DFT-r2SCAN run on Ba3Ga2Pb2 (#71) finished: calculated band gap = 0.00 eV
DFT-HSE06 run on BiNbO4 (#88) finished: calculated band gap = 4.03 eV; vs measured: BiNbO4 (phase not stated): band gap = 2.6 eV
r²SCANh run on stibiocolumbite (NbSbO4) finished: calculated band gap = 3.70 eV; vs measured: band gap = 3.1 eV (powder)
DFT-HSE06 run on Pt2Cm5O12 (#12) finished: calculated band gap = 0.00 eV
r²SCAN+D3(BJ)-ATM run on HfSn4S6Se4 (#156), -1.5% isotropic strain within the (0001) plane finished: calculated band gap = 0.45 eV
DFT-HSE06 run on NH4VO2(HPO4) (#29) finished: calculated band gap = 3.95 eV
DFT-HSE06 run on RbBeF3 (#19) finished: calculated band gap = 8.88 eV
DFT-HSE06 run on YSc2Ir9 (#166) finished: calculated band gap = 0.00 eV
HSE03+SOC run on Cs2NaZnF6 (#225), -0.5% isotropic strain within the (111) plane finished: calculated band gap = 0.00 eV
SCAN run on CaAl2As2 (#166), [1-100], [11-20] shear strain component = +5.4% finished: calculated band gap = 0.27 eV
r²SCAN+rVV10 run on Sr2SnSe3 (P-3m1) finished: calculated band gap = 1.63 eV
DFT-HSE06 run on RhTe2Br (C2/m) finished: calculated band gap = 0.57 eV
DFT-HSE06 run on C14H15N3 (#9) finished: calculated band gap = 4.37 eV
DFT-HSE06 run on Bi2WO6 (#41), -4.5% isotropic strain within the (001) plane finished: calculated band gap = 3.21 eV
DFT-HSE06 run on CuNi4S8 (#216) finished: calculated band gap = 0.00 eV
AK13 run on Zr2SnS6 (P-3m1), -1.2% biaxial strain in the (0001) plane finished: calculated band gap = 1.62 eV
DFT-r2SCAN run on Sc3CS2 (#164) finished: calculated band gap = 0.00 eV
PBE0 run on α-AgSbS2 (C2/c), started as C2/c finished: calculated band gap = 2.82 eV; vs measured: band gap = 1.7 eV (miargyrite)
DFT-r2SCAN run on Ca3N2 (#116) finished: calculated band gap = 0.00 eV; vs measured: Ca3N2 (α, anti-bixbyite, Ia-3): band gap = 1.55 eV
DFT-r2SCAN run on MoSi3 (#51) finished: calculated band gap = 0.00 eV
DFT-HSE06 run on K2BP2O8 (#122) finished: calculated band gap = 0.00 eV
DFT-HSE06 run on ScInAlN3 (#156) finished: calculated band gap = 1.99 eV
DFT-r2SCAN run on Zr5Mn (#65) finished: calculated band gap = 0.00 eV
BEEF-vdW run on RbHS (#160), P = 3 GPa finished: calculated band gap = 3.54 eV